DFT results

r2SCAN run on Co1 Mn7 (Im3̄m) finished: slope of ln(magnetic moment) vs. ln(volume) = 0.66, inverse volume compressibility = 89.4 GPa
r2SCAN run on CaMg2Ag2Sn2 (R-3m), (10-11) surface, ending in Sn over Mg and, on the other side, ending in Ag over Ag finished: surface energy γ̄ (mean of top and bottom surfaces) = 0.89 J/m^2, isotropic part of the mean tensile surface stress = 0.7 N/m
r²SCAN0 run on Mg1 S3 Te2 Zn4 (R3m) finished: calculated lowest direct bandgap = 2.263 eV
r2SCAN run on a-B₇Ca₁₉P₅Zr₆₉ (remark: a learned potential made the glass; the alloy has partly unmixed) finished: density = 4.96 g/cc
r2SCAN run on Al1 Ga3 La2 (Fmmm) finished: density of states at the Fermi level = 0.48 per eV per atom
r²SCAN+rVV10 with HSE06 band edges run on P63mc InN(0001)A on R3m InSe(0001) finished: valence band offset (InN relative to InSe) = -1.05 eV, conduction band offset (InN relative to InSe) = -1.49 eV
r²SCAN+rVV10 run on In1 Sb1 Sn2 (I4̄2d) finished: real part of the dielectric constant at a wavelength of 633 nm = 13, Im(ε) at 633 nm = 15
AM05 run on I2 K1 Tl1 (R3m) finished: electron band mass = 0.37 m_e
r2SCAN run on Ga1 Mg2 Sr1 (Cmcm) finished: product of resistivity and electron mean free path along the least favourable axis = 27.2 ×10⁻¹⁶ Ω m²
vdW-DF3-opt1 run on N3 Sc1 W1 (R3c) (remark: doubtful) finished: directionally averaged hole effective mass (harmonic mean) = 0.822 m_e
r²SCAN+U+rVV10 run on rozenite (FeSO₄·4H₂O) finished: Fe 3d orbital occupancy per atom = 6.2, mean energy of the filled iron 3d states measured from the valence band edge = -3.05 eV, H 1s orbital occupancy per atom = 0.4, mean energy of the filled hydrogen 1s states measured from the valence band edge = -8.83 eV, S 3p orbital occupancy per atom = 1.2, mean energy of the filled sulfur 3p states measured from the valence band edge = -7.96 eV
r2SCAN run on Al1 Pd1 Rh1 Zr1 (I4̄m2), (100) face, 8.3 Å film finished: mean nearest-neighbour distance = 2.646 Å, extent of the slab's atomic coordinates along the surface normal = 6.563 Å, smallest interatomic separation = 2.592 Å